Computed values

Within DFT (PBE), τ-manganese aluminum (P4/mmm) is found to have a unit cell volume of 26.44 Å³ and a number of atoms in the cell of 2. Within DFT (r2SCAN), tetragonal Na₂BrCl (P4/mmm) (remark: doubtful: the differences between the cells may be largely numerical noise or rounding) is found to have a cell volume V of 94.95 Å³ and a number of formula units Z of 1. Within DFT (PBE), cubic elemental iron (Fd3̄m) is found to have a unit cell volume (24 atoms) of 289.8 Å³. Within DFT (r2SCAN), orthorhombic trimanganese carbide (Pnma) is found to have a unit cell volume (Z = 4) of 171.7 Å³ and a volume per atom of 10.73 Å³. Within DFT (PBEsol), monoclinic MoZr₃C₄ (C2/m) is found to have a unit-cell volume (Z = 2) of 191.2 Å³ and a volume per atom of 11.95 Å³. Within DFT (PBEsol), orthorhombic NaHCl₂ (Pnnm) is found to have a cell volume V (8 atoms) of 166.5 Å³. rhombohedral Ni₉Ti₂Zr (R3̄m) was studied in PET-OMAD-S (machine-learned potential), where its unit cell volume (hexagonal axes) equals 421.9 Å³ and its number of formula units Z equals 3. rhombohedral AgRhF₆ (R3̄) was studied in DFT (PBEsol), where its cell volume V (hexagonal axes, Z = 3) equals 324.1 Å³. tetragonal Zn₂Au₃Ti (P4/mmm) was studied in PET-OMat-S (machine-learned potential), where its unit cell volume equals 99.44 Å³ and its number of atoms in the cell equals 6. Pb3Sn3Se4Te2 (C2/m) was studied in DFT (r2SCAN), where its conventional cell volume (24 atoms) equals 723.6 Å³ and its volume per atom equals 30.15 Å³. Within PET-OMat-S+D3(BJ) (machine-learned potential), GaPO4 (I-4) is found to have a unit-cell volume of 177.3 Å³ and a number of formula units Z of 2. Within SCAN, tetragonal La₂YMgO (P4/mmm) is found to have a volume of the conventional unit cell of 126.5 Å³ and a number of formula units Z of 1.